Calculated properties

With PBEsol, we obtain for CrTi2O6 [P-31m] a total magnetic moment of 2.00 μB/formula unit.

With r2SCAN+rVV10, we obtain for ZnAuFe [P4/nmm] (remark: other calculations of this phase find no net moment) a total spin moment of 2.65 μB/formula unit.

With r2SCAN, we obtain for Pt6MnCr [P-6m2] a net moment of 0.00 μB/formula unit.

Calculations on Ba3Sb2O [Pbam] with r2SCAN+rVV10 yield a net moment of 0.00 μB/formula unit.

Calculations on stannous oxide (SnO) [Fm-3] with r2SCAN yield a net moment per formula unit of 0.00 μB.

Calculations on GeMo2O8 [P2/c] with r2SCAN yield a magnetic moment of 0.00 μB per formula unit.

Calculations on BeBC [P-3m1] with r2SCAN yield a total spin moment per formula unit of 0.00 μB.

With r2SCAN, we obtain for InCuSi2P4 [I-4] a total spin moment of 0.00 μB per formula unit.

Calculations on Be3ZnCu8O16 [P-4m2] with r2SCAN (remark: the magnetic order is undecided) yield a magnetic moment per formula unit of 16.00 μB.

With r2SCAN, we obtain for AgCrZr2 [Fm-3m] a magnetic moment of 2.29 μB per formula unit.

Calculations on Cs5N3Se2 [I4/mcm] with r2SCAN yield a net moment of 0.00 μB/formula unit.

Calculations on BaLa5Cr5TiO18 [P3] with r2SCAN+U yield a magnetic moment per formula unit of 0.00 μB.

With vdW-DF3-opt2, we obtain for HgPt2Po3 [P-3m1] a total magnetic moment of 0.00 μB/formula unit.

With r2SCAN, we obtain for Al3Ga [P6_3/mmc] a net magnetic moment of 0.00 μB per formula unit.

With r2SCAN, we obtain for marcasite-type OsP2 [Pnnm] a net moment of 0.00 μB/formula unit.

With PBEsol, we obtain for VCu2BaS4 [I222] (remark: another spin order may be lower) a total magnetic moment per formula unit of 1.00 μB.

With HSE06, we obtain for MnO2 [I4/m] a total spin moment of 0.00 μB/formula unit.

With r2SCAN, we obtain for Ti2AlLiO6 [R3] a magnetic moment of 0.00 μB/formula unit.

With r2SCANh, we obtain for ZnCdAs4 [F222] a net moment of 0.00 μB/formula unit.

With r2SCAN+rVV10, we obtain for bismuth triselenide (Bi2Se3) [C2/m] a total moment μ_tot of 0.00 μB per formula unit.

With PBEsol+U, we obtain for Li2MnF5 [C2/c] (remark: not the ground state) a net moment per formula unit of 4.0 μB.

Calculations on europium manganite (EuMnO3) [Pnma] with rev-vdW-DF2 yield a net moment per formula unit of 3.17 μB.

With r2SCAN, we obtain for Ba2C [C2/m] a magnetic moment of 0.00 μB/formula unit.

With r2SCAN, we obtain for Zr2Al3 [Fdd2] a magnetic moment of 0.00 μB/formula unit.